Calculated properties

We ran r²SCAN+rVV10 on amorphous Si29.4Al10.1B2.5O18.6N39.4 (remark: a learned potential made the glass) and found that its S_vib(300 K) is 1.32 k_B per atom and its zero-point energy (ZPE) is 108 meV per atom.

When Pt2IrSc in P4/mmm is calculated with DFT (r2SCAN), the E_hull is 34 meV per atom, the E_coh per atom is 6.56 eV/atom, the N(E_F) is 0.65 per eV per atom, the unrenormalised electronic heat capacity coefficient is 6.12 mJ/(mol K²), the ρ_calc is 16.86 g/cm3 and the SOC-corrected formation energy is -0.912 eV/atom.

We ran harmonic phonons in HSE06 (with PBEsol+U's Born charges) on IrSr4O6 in R-3c (element: Sr) and found that its upper-to-lower edge frequency ratio of the lowest phonon band gap (HSE06, 1 if no gap) is 1.02, its zero-point vibrational energy calculated with HSE06 is 51.4 meV per atom, its HSE06 vibrational entropy S_vib at 298 K is 271 J/(mol K), its lattice heat capacity at 298 K from HSE06 harmonic phonons is 231 J/(mol K), its centroid of the Sr partial vibrational density of states (VDOS) in HSE06 is 143 cm^-1 and its HSE06-calculated mean force constant of the strontium sublattice is 125 N/m.

We ran PBEsol+DMFT on ordered Zr0.5Ti0.5N in P-6m2 and found that its electronic specific-heat coefficient γ is 1.566 mJ/(mol K²).

When Zr2YN3 in P-3m1 (element: N) is calculated with a learned potential, harmonic, on a structure that the potential relaxed and DFT didn't, the upper-to-lower edge frequency ratio of the lowest phonon band gap (machine-learning potential, 1 if no gap) is 1.58, the MLIP zero-point energy E_ZPE is 63.2 meV per atom, the harmonic lattice entropy at 298 K from ML force field phonons is 110.4 J/(mol K), the nitrogen phonon band centre from a machine-learned interatomic potential is 478 cm^-1 and the MLIP-predicted per-axis RMS thermal displacement of N atoms at 298 K is 0.061 Å.

We ran r²SCAN+rVV10 on PaKS2 in R-3m and found that its E_hull is 70 meV per atom, its E_coh per atom is 5.21 eV/atom, its N(E_F) is 0.52 per eV per atom, its unrenormalised electronic heat capacity coefficient is 4.92 mJ/(mol K²) and its ρ_calc is 5.40 g/cm3.

We ran PET-MAD, harmonic, on a structure that the potential relaxed and DFT didn't on TaNF2 in P2_1/c and found that its upper-to-lower edge frequency ratio of the lowest phonon band gap (machine-learning potential, 1 if no gap) is 1.08, its MLIP zero-point energy E_ZPE is 65.3 meV per atom and its harmonic lattice entropy at 298 K from ML force field phonons is 86.0 J/(mol K).

We ran r²SCAN, quasi-harmonic to first order, at constant pressure, with the electrons' part, if any on FeCuAl in P4/nmm and found that its r2SCAN isobaric heat capacity at 300 K is 70.5 J/(mol K).